Simulation summary

We ran PBEsol on SrCaInN (Cmcm) and found that its unit-cell volume (Z = 4) is 377.2 Å³. We ran r2SCAN on Cd2GeSiAs4 (No. 121) and found that its volume of the unit cell is 395.2 Å³ and its number of formula units Z is 2. When alpha-HFeO2 is calculated with MACE-MPA-0 (machine-learned potential), the volume of the conventional unit cell is 146.2 Å³ and the number of atoms in the cell is 16. When the Sc-Pt compound ScPt5 (No. 191) is calculated with MACE-MPA-0 (machine-learned potential), the volume of the conventional unit cell (6 atoms) is 107.4 Å³ and the volume per atom is 17.90 Å³.